Simulation summary

## Co3Ti2V in #123
r²SCAN results
calculated VBM–CBM gap: 0.00 eV

## Br3NbSe in #13
r2SCAN+rVV10 shifted to the HSE06 gap results
calculated blueshift of the absorption onset from the bandgap: 0.29 eV
direct absorption onset at α = 10 μm⁻¹: 2.88 eV
linear absorption coefficient (direct transitions, 589 nm): 3.6 per μm
maximum theoretical PV efficiency for a 0.5-micrometer-thick absorber (direct absorption only): 15.6 %

## Al3GaN4 in #215, Al on the Ga site (Al_Ga), in the growth that favours it most
r2SCAN with HSE06 band edges results
formation energy for E_F in the middle of the band gap: -0.02 eV

## PdRhTa in #107
r²SCAN results
minimum tantalum–rhodium bond distance d_min: 2.65 Å
minimum tantalum–palladium bond distance d_min: 2.74 Å